Simulation summary

θ-Al2O3, Ga–Si defect pair (Ga_Al–Si_Al) by HSE => total magnetisation (charge state +1) 0 Bohr magnetons, total magnetisation (charge state -1) 0 Bohr magnetons
argutite (GeO2), vacancy on the Ge sublattice by HSE (remark: v_Ge(-4) may not be converged; v_Ge can rearrange into a lower defect) => total magnetisation (charge state -4) 0 Bohr magnetons
sinoite (Si2N2O), Al–H defect pair (Al_Si–H_i) by HSE => total magnetisation (charge state +1) 1 Bohr magnetons, total magnetisation (charge state 0) 0 Bohr magnetons, total magnetisation (charge state -2) 0 Bohr magnetons
baddeleyite (ZrO2), La–N defect pair (La_Zr–N_O) by HSE (remark: the host may rearrange around La_Zr–N_O(+6); La_Zr–N_O(+6) may not be converged) => total magnetisation (charge state +6) 0 Bohr magnetons
α-quartz SiO2, Hf–vacancy defect pair (Hf_Si–V_O) by HSE (remark: Hf_Si–v_O(+2) may not be converged) => total magnetisation (charge state +2) 0 Bohr magnetons
ferroelectric orthorhombic HfO2, Si–Ta defect pair (Si_Hf–Ta_Hf) by HSE (remark: the host may rearrange around Si_Hf–Ta_Hf(+3)) => total magnetisation (charge state +3) 2 Bohr magnetons
2H-WS2 in P6_3/mmc, hexagonal, N–O defect pair (N_S–O_S) by HSE => total magnetisation (charge state -1) 0 Bohr magnetons
zincblende ZnSe, Li–Li defect pair (Li_Zn–Li_Zn) by HSE => total magnetisation (charge state 0) 0 Bohr magnetons, total magnetisation (charge state -2) 0 Bohr magnetons